[r²SCAN+rVV10] EuTe (P63/mmc): volume of the unit cell (4 atoms) = 172.0 Å³, volume per atom = 42.99 Å³